FeSb$_{2}$ (iron diantimonide) (Pnnm, orthorhombic) / r2SCAN / spin contribution to the total magnetic moment with SOC: 0.42 μB per formula unit
Tl2BaNp3O12 (R-3m) / r2SCAN / spin contribution to the total magnetic moment with SOC: 0.91 μB per formula unit
La$_{6}$RuBi$_{2}$ (P$\bar{6}$2m, hexagonal) / r2SCAN+rVV10 / spin contribution to the total magnetic moment with SOC: 2.17 μB per formula unit
Ti4Ir2Pd3 (C2/m) / r2SCAN / spin contribution to the total magnetic moment with SOC: 1.45 μB per formula unit
K$_{4}$BiPu$_{3}$O$_{12}$ (I4/mmm, tetragonal) / r2SCAN / spin contribution to the total magnetic moment with SOC: 4.71 μB per formula unit
La$_{6}$Pt$_{2}$C (P2$_{1}$/c, monoclinic) / r2SCAN / spin contribution to the total magnetic moment with SOC: 0.40 μB per formula unit
Rb3Np3SnSe8 (P2/m) / r2SCAN+rVV10 / spin contribution to the total magnetic moment with SOC: 10.55 μB per formula unit
Y5Sn3Se (P63/mcm) / r2SCAN / spin contribution to the total magnetic moment with SOC: 0.52 μB per formula unit